Calculated properties

compound; symmetry; functional; remark; total spin moment [μB per formula unit]
Al₂SeS₂; I4₁md; r2SCAN+rVV10; -; 0.00
Ga₈CuZn₇Eu₄; I4̄2m; PBEsol; not the ground state; 27.51
MgAg₂GeSe₄; I4̄; r2SCANh; -; 0.00
BeCaCs₂F₆; Fm3̄m; r2SCAN0; -; 0.00
GaMnMg₂N₄; Pmn2₁; SCAN; -; 2.0
MnY₃O; P4/mbm; r2SCAN; another spin order may be lower; 3.51
GeS2; Fdd2; r2SCAN; -; 0.00
Fe₈TaO₃₂P₇; P1; r2SCAN+U; -; 0.00